Calculated properties

Crystal  Symmetry  Case  Method  Remark  Result
B2 PbS  -  hole transport  r²SCAN + SOC  The undoped crystal's own electrons and holes change the coefficient by 10 μV/K or more up to 10²¹ per cm³ at 300 K, up to 10²¹ at 600 K and up to 10²¹ at 900 K, and the second set's often at heavier doping and lower temperature too. Those values hang on the overlap, and on giving electrons and holes the same relaxation time. r2SCAN can close a real gap. HSE06 gives these bands no gap  absolute Seebeck coefficient S(T = 300 K) at doping level N = 1e+18 cm⁻³ 45 uV/K; absolute Seebeck coefficient S(T = 300 K) at doping level N = 1e+19 cm⁻³ 45 uV/K; absolute Seebeck coefficient S(T = 300 K) at doping level N = 1e+20 cm⁻³ 45 uV/K; absolute Seebeck coefficient S(T = 300 K) at doping level N = 1e+21 cm⁻³ 43 uV/K
monoclinic GaCuBaF6  C2  electron carriers  HSE06 + SOC  -  absolute Seebeck coefficient S(T = 300 K) at doping level N = 1e+18 cm⁻³ -427 uV/K; absolute Seebeck coefficient S(T = 300 K) at doping level N = 1e+19 cm⁻³ -235 uV/K; absolute Seebeck coefficient S(T = 300 K) at doping level N = 1e+20 cm⁻³ -80 uV/K
hexagonal SnAuPr  P63mc  electron carriers  r²SCAN + SOC  The undoped crystal's own electrons and holes change the coefficient by 10 μV/K or more up to 10²¹ per cm³ at 300 K, up to 10²¹ at 600 K and up to 10²¹ at 900 K, and the second set's often at heavier doping and lower temperature too. Those values hang on the overlap, and on giving electrons and holes the same relaxation time. r2SCAN can close a real gap. In the DFT code and without spin-orbit coupling, HSE06 gives these bands no gap  absolute Seebeck coefficient S(T = 300 K) at doping level N = 1e+18 cm⁻³ -19 uV/K; absolute Seebeck coefficient S(T = 300 K) at doping level N = 1e+19 cm⁻³ -20 uV/K; absolute Seebeck coefficient S(T = 300 K) at doping level N = 1e+20 cm⁻³ -26 uV/K; absolute Seebeck coefficient S(T = 300 K) at doping level N = 1e+21 cm⁻³ -42 uV/K
orthorhombic CsTeF5  Pnma  electron carriers  HSE06 + SOC  -  absolute Seebeck coefficient S(T = 300 K) at doping level N = 1e+18 cm⁻³ -499 uV/K; absolute Seebeck coefficient S(T = 300 K) at doping level N = 1e+19 cm⁻³ -303 uV/K; absolute Seebeck coefficient S(T = 300 K) at doping level N = 1e+20 cm⁻³ -127 uV/K
orthorhombic Li4CaB2O6  Pnnm  hole transport  r²SCAN + SOC  The holes are so heavy that they may hop rather than move in bands, which the calculation assumes  absolute Seebeck coefficient S(T = 300 K) at doping level N = 1e+18 cm⁻³ 845 uV/K; absolute Seebeck coefficient S(T = 300 K) at doping level N = 1e+19 cm⁻³ 647 uV/K; absolute Seebeck coefficient S(T = 300 K) at doping level N = 1e+20 cm⁻³ 448 uV/K; absolute Seebeck coefficient S(T = 300 K) at doping level N = 1e+21 cm⁻³ 249 uV/K
orthorhombic Ga5P3Se3  Pmm2  hole transport  r²SCAN + SOC  The undoped crystal's own electrons and holes change the coefficient by 10 μV/K or more up to 10¹⁸ per cm³ at 900 K, and the second set's often at heavier doping and lower temperature too. Those values hang on the gap, and on giving electrons and holes the same relaxation time. r2SCAN usually makes a gap too narrow. HSE06 gives these bands a gap of 1.58 eV  absolute Seebeck coefficient S(T = 300 K) at doping level N = 1e+18 cm⁻³ 527 uV/K; absolute Seebeck coefficient S(T = 300 K) at doping level N = 1e+19 cm⁻³ 329 uV/K; absolute Seebeck coefficient S(T = 300 K) at doping level N = 1e+20 cm⁻³ 136 uV/K; absolute Seebeck coefficient S(T = 300 K) at doping level N = 1e+21 cm⁻³ 26 uV/K
rhombohedral Sc7CoBr12  R-3  electron carriers  r²SCAN + SOC  The undoped crystal's own electrons and holes change the coefficient by 10 μV/K or more up to 10²⁰ per cm³ at 300 K, up to 10²¹ at 600 K and up to 10²¹ at 900 K, and the second set's often at heavier doping and lower temperature too. Those values, of which some even have their sign reversed, hang on the gap, and on giving electrons and holes the same relaxation time. r2SCAN usually makes a gap too narrow. HSE06 gives these bands a gap of 0.64 eV; The electrons are so heavy that they may hop rather than move in bands, which the calculation assumes  absolute Seebeck coefficient S(T = 300 K) at doping level N = 1e+18 cm⁻³ 205 uV/K; absolute Seebeck coefficient S(T = 300 K) at doping level N = 1e+19 cm⁻³ 66 uV/K; absolute Seebeck coefficient S(T = 300 K) at doping level N = 1e+20 cm⁻³ -272 uV/K; absolute Seebeck coefficient S(T = 300 K) at doping level N = 1e+21 cm⁻³ -95 uV/K
monoclinic Al2CaSiO6  Cc  hole transport  HSE06 + SOC  The holes are so heavy that they may hop rather than move in bands, which the calculation assumes  absolute Seebeck coefficient S(T = 300 K) at doping level N = 1e+18 cm⁻³ 794 uV/K; absolute Seebeck coefficient S(T = 300 K) at doping level N = 1e+19 cm⁻³ 595 uV/K; absolute Seebeck coefficient S(T = 300 K) at doping level N = 1e+20 cm⁻³ 398 uV/K; absolute Seebeck coefficient S(T = 300 K) at doping level N = 1e+21 cm⁻³ 203 uV/K
In2S3  Cmc21  electrons  r²SCAN + SOC  -  absolute Seebeck coefficient S(T = 300 K) at doping level N = 1e+18 cm⁻³ -280 uV/K; absolute Seebeck coefficient S(T = 300 K) at doping level N = 1e+19 cm⁻³ -111 uV/K; absolute Seebeck coefficient S(T = 300 K) at doping level N = 1e+20 cm⁻³ -28 uV/K
CsAgCl2  Cmcm  holes  r²SCAN + SOC  -  absolute Seebeck coefficient S(T = 300 K) at doping level N = 1e+18 cm⁻³ 680 uV/K; absolute Seebeck coefficient S(T = 300 K) at doping level N = 1e+19 cm⁻³ 481 uV/K; absolute Seebeck coefficient S(T = 300 K) at doping level N = 1e+20 cm⁻³ 283 uV/K; absolute Seebeck coefficient S(T = 300 K) at doping level N = 1e+21 cm⁻³ 93 uV/K
rhombohedral SmNaTe2  R-3m  hole transport  hybrid DFT (HSE06)  -  absolute Seebeck coefficient S(T = 300 K) at doping level N = 1e+18 cm⁻³ 496 uV/K; absolute Seebeck coefficient S(T = 300 K) at doping level N = 1e+19 cm⁻³ 302 uV/K; absolute Seebeck coefficient S(T = 300 K) at doping level N = 1e+20 cm⁻³ 141 uV/K; absolute Seebeck coefficient S(T = 300 K) at doping level N = 1e+21 cm⁻³ 50 uV/K
tetragonal B2AsP  I-42d  hole transport  HSE06 + SOC  -  absolute Seebeck coefficient S(T = 300 K) at doping level N = 1e+18 cm⁻³ 462 uV/K; absolute Seebeck coefficient S(T = 300 K) at doping level N = 1e+19 cm⁻³ 272 uV/K; absolute Seebeck coefficient S(T = 300 K) at doping level N = 1e+20 cm⁻³ 121 uV/K; absolute Seebeck coefficient S(T = 300 K) at doping level N = 1e+21 cm⁻³ 36 uV/K
orthorhombic ZrGeTeSe3  Cmc21  electron carriers  r²SCAN + SOC  The undoped crystal's own electrons and holes change the coefficient by 10 μV/K or more up to 10¹⁸ per cm³ at 600 K and up to 10¹⁹ at 900 K, and the second set's often at heavier doping and lower temperature too. Those values hang on the gap, and on giving electrons and holes the same relaxation time. r2SCAN usually makes a gap too narrow. HSE06 gives these bands a gap of 0.86 eV  absolute Seebeck coefficient S(T = 300 K) at doping level N = 1e+18 cm⁻³ -491 uV/K; absolute Seebeck coefficient S(T = 300 K) at doping level N = 1e+19 cm⁻³ -296 uV/K; absolute Seebeck coefficient S(T = 300 K) at doping level N = 1e+20 cm⁻³ -133 uV/K; absolute Seebeck coefficient S(T = 300 K) at doping level N = 1e+21 cm⁻³ -31 uV/K
orthorhombic ZrLu2O5  Cmcm  hole transport  r²SCAN + SOC  -  absolute Seebeck coefficient S(T = 300 K) at doping level N = 1e+18 cm⁻³ 654 uV/K; absolute Seebeck coefficient S(T = 300 K) at doping level N = 1e+19 cm⁻³ 456 uV/K; absolute Seebeck coefficient S(T = 300 K) at doping level N = 1e+20 cm⁻³ 262 uV/K; absolute Seebeck coefficient S(T = 300 K) at doping level N = 1e+21 cm⁻³ 93 uV/K
rhombohedral AlLu3O6  R-3  hole transport  r²SCAN + SOC  The holes are so heavy that they may hop rather than move in bands, which the calculation assumes  absolute Seebeck coefficient S(T = 300 K) at doping level N = 1e+18 cm⁻³ 742 uV/K; absolute Seebeck coefficient S(T = 300 K) at doping level N = 1e+19 cm⁻³ 543 uV/K; absolute Seebeck coefficient S(T = 300 K) at doping level N = 1e+20 cm⁻³ 346 uV/K; absolute Seebeck coefficient S(T = 300 K) at doping level N = 1e+21 cm⁻³ 153 uV/K
monoclinic NbGaO4  P2/c  hole transport  r²SCAN + SOC  -  absolute Seebeck coefficient S(T = 300 K) at doping level N = 1e+18 cm⁻³ 754 uV/K; absolute Seebeck coefficient S(T = 300 K) at doping level N = 1e+19 cm⁻³ 556 uV/K; absolute Seebeck coefficient S(T = 300 K) at doping level N = 1e+20 cm⁻³ 360 uV/K; absolute Seebeck coefficient S(T = 300 K) at doping level N = 1e+21 cm⁻³ 178 uV/K